Computed values

crystal & symmetry & theory & calculated bandgap energy [eV] \\
\hline
La2Pt2Al & Immm & HISS & 0.0 \\